Calculated properties

Formula	Space group	Case	Theory	Seebeck coefficient α for a doping density of 1e+18/cm³ at 300 K [uV/K]	Seebeck coefficient α for a doping density of 1e+19/cm³ at 300 K [uV/K]	Seebeck coefficient α for a doping density of 1e+20/cm³ at 300 K [uV/K]	Seebeck coefficient α for a doping density of 1e+21/cm³ at 300 K [uV/K]
ordered GeSe0.2S0.8	C2/m	electron transport	HSE06+SOC	-318	-186	-84	-30